First-principles data

## Au₂InSn in P6̄m2, cell parameters taken from Au₂AgSn
GGA-PBEsol results
remark: doubtful
average v_F: 10.90 10⁵ m/s
unscreened plasma frequency along c: 6.179 eV